[r2SCAN+U+rVV10] CoK2Br4 (space group P21/m, no. 11): electron effective mass m_e* at 2° from c = 12 m₀
[r2SCAN+U] NiTi4(PO4)6 (space group R-3): maximum phonon wavenumber = 1293 cm-1, frequency of the uppermost LO branch as q → 0 = 1289 cm-1, average phonon frequency = 505 cm-1, Debye temperature from the mean phonon frequency = 969 K, largest frequency gap in the phonon band structure = 246 cm-1, zero-point vibrational energy = 93.9 meV/atom
[HSE12] B1 chromium nitride(001), 6.1-Å-thick slab (remark: not the ground state; doubtful: this k-mesh is coarse for a metal): vacuum work function = 4.77 eV
[DFT-LDA] ScNiGe (space group Pnma), (010) surface, 8.1 Å film: N(E) within ~0.2 eV of E_F = 0.393 states/eV per atom
[r2SCAN+rVV10] Al2LaBa2As4 (space group C2/m, no. 12): size of the La NMR quadrupolar coupling C_Q = 61.8 MHz, highest NQR transition frequency for La = 13.2 MHz, main component V_zz of the EFG tensor at Al = -1.61 ×10²¹ V/m², η_Q(Al) = 0.13, size of the Al NMR quadrupolar coupling C_Q = 5.71 MHz, highest NQR transition frequency for Al = 1.71 MHz
[HSE12s] CuZnMg5Ca (space group C2, no. 5): N(E) within ~0.4 eV of E_F = 0.396 states/eV per atom
[r²SCAN] Sn2InLa (space group P4/mmm, no. 123): ρλ figure of merit along the worst transport axis = 13.6 ×10⁻¹⁶ Ω m²
[r²SCAN] AuPrGe (space group P63mc, no. 186): optical absorption per unit volume of a small spherical particle in water between 400 and 700 nm = 18 μm²/μm³, optical absorption per unit volume of a small spherical particle in water between 700 and 1350 nm = 3.1 μm²/μm³
[HISS] Au8InSn2 (space group C2/m), -0.75% biaxial strain in the (001) plane: theoretical bandgap energy = 0.00 eV
[r2SCAN with HSE06 band edges] PrLiO2 (space group P21/c, no. 14), Pr-site vacancy, at the defect's most favorable μ limit (remark: further charges may be stable): E_form at the VBM (q = +1) = 4.02 eV, E_form at the VBM (q = 0) = 5.06 eV, E_form at the VBM (q = -1) = 5.76 eV, E_form at the VBM (q = -2) = 6.50 eV, E_form at the VBM (q = -3) = 8.00 eV
[r²SCAN] IrTa2Ti (space group P42/mmc, no. 131): average QTAIM charge of Ti = 1.16 e, average QTAIM charge of Ta = 0.66 e, average QTAIM charge of Ir = -2.48 e
[DFT-LDA] PdIr2Zr (space group P4/mmm, no. 123): N(E) within ~0.2 eV of E_F = 0.681 states/eV per atom, average electron speed at the Fermi level = 4.746 10⁵ m/s
[r2SCAN+rVV10 with HSE06 band edges] 1L-HfS2/1L-BiClTe (remark: this method failed a lab check: barrier for holes): valence band offset ΔE_v (positive if lower in HfS2) = 0.879 eV
[GGA-PBEsol] aluminum antimonide, [110]–[001] shear strain: +0.75%: lowest zone-center optical phonon frequency (negative if imaginary) = 311.6 cm-1
[MACE-MPA-0 (machine-learned potential)] GaBiO3 (space group Cm, no. 8), (001) biaxial strain, ε = +1%: cell volume per atom = 14.0 A^3/atom
[r2SCAN+rVV10] C13H11NSSe (space group P-1, no. 2): shear modulus G = 5.7 GPa, Young's modulus = 14.9 GPa, Poisson's coefficient ν = 0.30, ρ_calc = 1.72 g/cm^3, bulk modulus of elasticity = 11.5 GPa, universal anisotropy index A^U = 5.7